r²SCAN predicts that BaCa2Mg (I4/mmm) has an average atomic basin volume of barium from Bader analysis of 38.0 Å³, an average atomic basin volume of calcium from Bader analysis of 40.7 Å³ and an average atomic basin volume of magnesium from Bader analysis of 50.8 Å³.

r²SCAN gives hexagonal LiEu4C3N6I3 (P6_3/mmc) a main component Vzz of the EFG tensor at Li of 0.008 ×10²¹ V/m², a Li quadrupolar asymmetry parameter ηQ of 0.00, an abs(CQ) for Li of 0.0080 MHz, a highest-frequency Li NQR line of 0.004 MHz, a main component Vzz of the EFG tensor at C of -3.99 ×10²¹ V/m² and a C quadrupolar asymmetry parameter ηQ of 0.02.

GFN1-xTB (tight binding) predicts that hexagonal wolfram (P6/mmm) has a lowest zone-centre optic mode frequency (negative when imaginary) of -167.7 cm^-1.

r2SCAN with spin–orbit coupling gives p-type carriers in tetragonal Zn3Ba2As2O2 (I4/mmm) (remark: The undoped crystal's own electrons and holes change the coefficient by 10 μV/K or more up to 10¹⁸ per cm³ at 600 K and up to 10¹⁹ at 900 K, and the second set's often at heavier doping and lower temperature too. Those values, of which some even have their sign reversed, hang on the gap, and on giving electrons and holes the same relaxation time. r2SCAN usually makes a gap too narrow. HSE06 gives these bands a gap of 0.96 eV) a maximum S²σ/τ at 300 K for abs(S) ≥ 100 μV/K of 5.9 ×10¹⁰ W/(m K² s).

HSE predicts that Am5Ta2O12 (C2/m) has a calculated energy gap of 0.0 eV.

r2SCAN+rVV10 predicts that monoclinic C2H12CuN8O8 (C2/c) has a copper site moment of 0.65 Bohr magnetons.

r2SCAN+rVV10 gives orthorhombic TbCsSiS4 (P2_12_12_1) (calculated at 600 K) a median mean free path of heat-carrying phonons of 6.3 nm, a κ-weighted median phonon speed of 1.6 km s⁻¹ and a thermal-conductivity-weighted median phonon lifetime of 4.1 ps.

r²SCAN gives monoclinic ZnTiB2O6 (P2_1/c) (calculated at 300 K) a κ_lat of 3.4 W/m·K, a κ_lat without phonon-isotope scattering of 3.5 W/m·K, a lattice thermal conductivity including grain-boundary scattering (100 nm grains) of 2.8 W/m·K, a thermal diffusivity of the lattice of 1.2 mm²/s, a CV/V of 2.78 MJ/(m³ K) and a heat-capacity-weighted anharmonic linewidth (% of frequency) of 3.2.